First-principles data

When SrRh2Ge2 [I4/mmm] is calculated with r2SCAN, the 4d orbital population per Rh atom (occupied states) is 8.4, the barycentre of the filled part of the Rh 4d band referenced to the Fermi energy is -3.01 eV, the 4s orbital population per Ge atom (occupied states) is 1.5, the barycentre of the filled part of the Ge 4s band referenced to the Fermi energy is -9.16 eV, the 4p orbital population per Ge atom (occupied states) is 2.9 and the barycentre of the filled part of the Ge 4p band referenced to the Fermi energy is -3.50 eV.
We ran r2SCAN on Sc<sub>4</sub>RuIr<sub>2</sub>Sn [R-3m] and found that its 3d orbital population per Sc atom (occupied states) is 1.9, its barycentre of the filled part of the Sc 3d band referenced to the Fermi energy is -2.59 eV, its 4d orbital population per Ru atom (occupied states) is 7.5, its barycentre of the filled part of the Ru 4d band referenced to the Fermi energy is -2.28 eV, its 5d orbital population per Ir atom (occupied states) is 8.1 and its barycentre of the filled part of the Ir 5d band referenced to the Fermi energy is -3.00 eV.
We ran r2SCAN+rVV10 on Tl<sub>3</sub>BiNp<sub>2</sub>S<sub>6</sub> [C2/m] and found that its 6d orbital population per Np atom (occupied states) is 1.9, its 5f orbital population per Np atom (occupied states) is 4.2, its Np 5f-band center vs. VBM (occupied states) is -0.55 eV, its 3p orbital population per S atom (occupied states) is 4.6 and its S 3p-band center vs. VBM (occupied states) is -3.31 eV.
We ran r2SCAN on Rh4AsP [R-3m] and found that its 4d orbital population per Rh atom (occupied states) is 8.2, its barycentre of the filled part of the Rh 4d band referenced to the Fermi energy is -2.81 eV, its 4s orbital population per As atom (occupied states) is 1.5, its barycentre of the filled part of the As 4s band referenced to the Fermi energy is -12.79 eV, its 4p orbital population per As atom (occupied states) is 3.3 and its barycentre of the filled part of the As 4p band referenced to the Fermi energy is -5.49 eV.
When Li<sub>2</sub>CaThTe<sub>4</sub> [P2/m] is calculated with r2SCAN+rVV10, the 6d orbital population per Th atom (occupied states) is 2.4, the 5f orbital population per Th atom (occupied states) is 0.6, the Th 5f-band center vs. VBM (occupied states) is -1.08 eV, the 5s orbital population per Te atom (occupied states) is 1.7, the Te 5s-band center vs. VBM (occupied states) is -10.07 eV and the 5p orbital population per Te atom (occupied states) is 4.9.
We ran r2SCAN+rVV10 on C<sub>12</sub>H<sub>14</sub>N<sub>4</sub>O<sub>6</sub> [P-1] and found that its 2p orbital population per C atom (occupied states) is 2.4, its C 2p-band center vs. VBM (occupied states) is -5.83 eV, its 1s orbital population per H atom (occupied states) is 0.6, its H 1s-band center vs. VBM (occupied states) is -5.98 eV, its 2p orbital population per O atom (occupied states) is 4.6 and its O 2p-band center vs. VBM (occupied states) is -4.07 eV.
We ran r2SCAN on Fe2Pt8Zn [C2/m] and found that its 3d orbital population per Fe atom (occupied states) is 6.4, its barycentre of the filled part of the Fe 3d band referenced to the Fermi energy is -3.90 eV, its 5d orbital population per Pt atom (occupied states) is 9.0, its barycentre of the filled part of the Pt 5d band referenced to the Fermi energy is -3.50 eV, its 3d orbital population per Zn atom (occupied states) is 10 and its barycentre of the filled part of the Zn 3d band referenced to the Fermi energy is -7.30 eV.
When CsKPbF<sub>6</sub> [P312] is calculated with r2SCAN, the 6p orbital population per Pb atom (occupied states) is 0.7, the Pb 6p-band center vs. VBM (occupied states) is -2.07 eV, the 2p orbital population per F atom (occupied states) is 5.6 and the F 2p-band center vs. VBM (occupied states) is -0.69 eV.
When Y<sub>4</sub>Ga<sub>3</sub>Si [Pmm2] is calculated with r2SCAN, the 4d orbital population per Y atom (occupied states) is 2.0, the barycentre of the filled part of the Y 4d band referenced to the Fermi energy is -1.71 eV, the 4s orbital population per Ga atom (occupied states) is 1.1, the barycentre of the filled part of the Ga 4s band referenced to the Fermi energy is -6.30 eV, the 4p orbital population per Ga atom (occupied states) is 2.4 and the barycentre of the filled part of the Ga 4p band referenced to the Fermi energy is -2.00 eV.
We ran r2SCAN+rVV10 on C20H17F5N2O2 [P1] and found that its 2p orbital population per C atom (occupied states) is 2.7, its C 2p-band center vs. VBM (occupied states) is -5.03 eV, its 1s orbital population per H atom (occupied states) is 0.7, its H 1s-band center vs. VBM (occupied states) is -5.07 eV, its 2p orbital population per O atom (occupied states) is 4.1 and its O 2p-band center vs. VBM (occupied states) is -4.26 eV.
When Sr<sub>3</sub>Ni<sub>4</sub>Sn<sub>4</sub> [I-43m] is calculated with r2SCAN, the 3d orbital population per Ni atom (occupied states) is 8.9, the barycentre of the filled part of the Ni 3d band referenced to the Fermi energy is -1.99 eV, the 5s orbital population per Sn atom (occupied states) is 1.6, the barycentre of the filled part of the Sn 5s band referenced to the Fermi energy is -7.71 eV, the 5p orbital population per Sn atom (occupied states) is 3.4 and the barycentre of the filled part of the Sn 5p band referenced to the Fermi energy is -2.56 eV.
We ran r2SCAN+rVV10 on C21H15BrO [Cc] and found that its 4p orbital population per Br atom (occupied states) is 5.0 and its Br 4p-band center vs. VBM (occupied states) is -2.46 eV.
We ran r2SCAN on Sc12CuIn3 [P4/mmm] and found that its 3d orbital population per Sc atom (occupied states) is 1.9, its barycentre of the filled part of the Sc 3d band referenced to the Fermi energy is -1.05 eV, its 3d orbital population per Cu atom (occupied states) is 9.7, its barycentre of the filled part of the Cu 3d band referenced to the Fermi energy is -2.87 eV, its 5s orbital population per In atom (occupied states) is 1.3 and its barycentre of the filled part of the In 5s band referenced to the Fermi energy is -5.85 eV.
When FeAlF<sub>5</sub> [Immm] is calculated with r2SCAN+U, the 3d orbital population per Fe atom (occupied states) is 6.1, the Fe 3d-band center vs. VBM (occupied states) is -3.09 eV, the 3p orbital population per Al atom (occupied states) is 0.5, the Al 3p-band center vs. VBM (occupied states) is -6.64 eV, the 2p orbital population per F atom (occupied states) is 5.7 and the F 2p-band center vs. VBM (occupied states) is -5.17 eV.
When Ba<sub>2</sub>Pd<sub>4</sub>SnBi<sub>3</sub> [P-4m2] is calculated with r2SCAN+rVV10, the 5p orbital population per Sn atom (occupied states) is 2.9, the barycentre of the filled part of the Sn 5p band referenced to the Fermi energy is -2.60 eV, the 6s orbital population per Bi atom (occupied states) is 1.8, the barycentre of the filled part of the Bi 6s band referenced to the Fermi energy is -11.18 eV, the 6p orbital population per Bi atom (occupied states) is 3.7 and the barycentre of the filled part of the Bi 6p band referenced to the Fermi energy is -2.89 eV.
When C<sub>11</sub>H<sub>9</sub>Cl<sub>2</sub>N<sub>3</sub>O [P-1] is calculated with r2SCAN+rVV10, the 2p orbital population per N atom (occupied states) is 3.3, the N 2p-band center vs. VBM (occupied states) is -4.01 eV, the 3p orbital population per Cl atom (occupied states) is 5.0 and the Cl 3p-band center vs. VBM (occupied states) is -3.00 eV.
When Hf8C2N3 [C2/m] is calculated with r2SCAN, the 5d orbital population per Hf atom (occupied states) is 2.7, the barycentre of the filled part of the Hf 5d band referenced to the Fermi energy is -2.71 eV, the 2p orbital population per C atom (occupied states) is 3.3, the barycentre of the filled part of the C 2p band referenced to the Fermi energy is -3.47 eV, the 2p orbital population per N atom (occupied states) is 4.1 and the barycentre of the filled part of the N 2p band referenced to the Fermi energy is -5.23 eV.
We ran r2SCAN on Y<sub>2</sub>Cu<sub>2</sub>Ag [Cmmm] and found that its 4d orbital population per Y atom (occupied states) is 2.2, its barycentre of the filled part of the Y 4d band referenced to the Fermi energy is -2.13 eV, its 3d orbital population per Cu atom (occupied states) is 9.7, its barycentre of the filled part of the Cu 3d band referenced to the Fermi energy is -3.44 eV, its 4d orbital population per Ag atom (occupied states) is 9.8 and its barycentre of the filled part of the Ag 4d band referenced to the Fermi energy is -5.07 eV.
We ran r2SCAN on NbCrNi [Amm2] and found that its 4d orbital population per Nb atom (occupied states) is 4.3, its barycentre of the filled part of the Nb 4d band referenced to the Fermi energy is -2.26 eV, its 3d orbital population per Cr atom (occupied states) is 5.1, its barycentre of the filled part of the Cr 3d band referenced to the Fermi energy is -2.15 eV, its 3d orbital population per Ni atom (occupied states) is 8.7 and its barycentre of the filled part of the Ni 3d band referenced to the Fermi energy is -2.47 eV.
We ran r2SCAN on Mo2Cr4Ge3C3 [C2/c] and found that its 4p orbital population per Ge atom (occupied states) is 2.8, its barycentre of the filled part of the Ge 4p band referenced to the Fermi energy is -3.86 eV, its 2p orbital population per C atom (occupied states) is 3.2 and its barycentre of the filled part of the C 2p band referenced to the Fermi energy is -4.79 eV.
When LaCeOs<sub>2</sub>P<sub>2</sub>O<sub>2</sub> [P4mm] is calculated with r2SCAN, the 2p orbital population per O atom (occupied states) is 4.7 and the barycentre of the filled part of the O 2p band referenced to the Fermi energy is -4.33 eV.
We ran r2SCAN on TaMnFeIr [F-43m] and found that its 5d orbital population per Ir atom (occupied states) is 7.9 and its barycentre of the filled part of the Ir 5d band referenced to the Fermi energy is -3.77 eV.
We ran r2SCAN on rhombohedral Na4ZnU3N8 [R-3m, #166] and found that its 3d orbital population per Zn atom (occupied states) is 10, its Zn 3d-band center vs. VBM (occupied states) is -5.96 eV, its 6d orbital population per U atom (occupied states) is 2.0, its U 6d-band center vs. VBM (occupied states) is -3.05 eV, its 5f orbital population per U atom (occupied states) is 2.6 and its U 5f-band center vs. VBM (occupied states) is -1.56 eV.
We ran r2SCAN on Sr<sub>2</sub>Ru<sub>2</sub>Ga<sub>2</sub>C [C2/m] and found that its 2p orbital population per C atom (occupied states) is 3.1 and its barycentre of the filled part of the C 2p band referenced to the Fermi energy is -3.97 eV.
We ran r2SCAN+rVV10 on LaAt<sub>2</sub>Br [Cmcm] and found that its 5d orbital population per La atom (occupied states) is 1.8, its 4f orbital population per La atom (occupied states) is 0.2, its La 4f-band center vs. VBM (occupied states) is -1.40 eV, its 6p orbital population per At atom (occupied states) is 5.2, its At 6p-band center vs. VBM (occupied states) is -1.63 eV and its 4p orbital population per Br atom (occupied states) is 5.4.
When DyIrSi [Pnma] is calculated with r2SCAN, the 5d orbital population per Dy atom (occupied states) is 2.3, the barycentre of the filled part of the Dy 5d band referenced to the Fermi energy is -2.91 eV, the 5d orbital population per Ir atom (occupied states) is 8.0, the barycentre of the filled part of the Ir 5d band referenced to the Fermi energy is -3.22 eV, the 3p orbital population per Si atom (occupied states) is 2.9 and the barycentre of the filled part of the Si 3p band referenced to the Fermi energy is -3.72 eV.
When MgNi<sub>6</sub>As<sub>4</sub> [P-6m2] is calculated with r2SCAN, the 3d orbital population per Ni atom (occupied states) is 8.9, the barycentre of the filled part of the Ni 3d band referenced to the Fermi energy is -2.30 eV, the 4s orbital population per As atom (occupied states) is 1.7, the barycentre of the filled part of the As 4s band referenced to the Fermi energy is -12.42 eV, the 4p orbital population per As atom (occupied states) is 3.9 and the barycentre of the filled part of the As 4p band referenced to the Fermi energy is -4.95 eV.
We ran r2SCAN on ScRuSn [Cmcm] and found that its 3d orbital population per Sc atom (occupied states) is 1.8, its barycentre of the filled part of the Sc 3d band referenced to the Fermi energy is -2.02 eV, its 4d orbital population per Ru atom (occupied states) is 7.5, its barycentre of the filled part of the Ru 4d band referenced to the Fermi energy is -2.16 eV, its 5s orbital population per Sn atom (occupied states) is 1.4 and its barycentre of the filled part of the Sn 5s band referenced to the Fermi energy is -7.89 eV.
When LaY2S3 [P-3m1] is calculated with r2SCAN, the 5d orbital population per La atom (occupied states) is 2.2, the 4f orbital population per La atom (occupied states) is 0.2, the barycentre of the filled part of the La 4f band referenced to the Fermi energy is -2.27 eV, the 4d orbital population per Y atom (occupied states) is 2.1, the 3p orbital population per S atom (occupied states) is 4.6 and the barycentre of the filled part of the S 3p band referenced to the Fermi energy is -5.24 eV.
We ran r2SCAN+U on CaFe<sub>2</sub>Sb<sub>2</sub>(PO<sub>4</sub>)<sub>6</sub> [R-3] and found that its 3d orbital population per Fe atom (occupied states) is 5.6, its Fe 3d-band center vs. VBM (occupied states) is -5.40 eV, its 5s orbital population per Sb atom (occupied states) is 0.7, its Sb 5s-band center vs. VBM (occupied states) is -10.03 eV, its 5p orbital population per Sb atom (occupied states) is 1.1 and its Sb 5p-band center vs. VBM (occupied states) is -6.76 eV.
When In<sub>3</sub>Bi [P4/mmm] is calculated with r2SCAN+rVV10, the 5s orbital population per In atom (occupied states) is 1.4, the barycentre of the filled part of the In 5s band referenced to the Fermi energy is -4.30 eV, the 5p orbital population per In atom (occupied states) is 1.6, the 6s orbital population per Bi atom (occupied states) is 1.8, the barycentre of the filled part of the Bi 6s band referenced to the Fermi energy is -10.52 eV and the 6p orbital population per Bi atom (occupied states) is 3.0.
When C<sub>11</sub>H<sub>11</sub>N<sub>3</sub>S<sub>2</sub> [P-1] is calculated with r2SCAN+rVV10, the 2p orbital population per C atom (occupied states) is 2.7, the C 2p-band center vs. VBM (occupied states) is -5.36 eV, the 1s orbital population per H atom (occupied states) is 0.7, the H 1s-band center vs. VBM (occupied states) is -5.88 eV, the 2p orbital population per N atom (occupied states) is 3.3 and the N 2p-band center vs. VBM (occupied states) is -5.07 eV.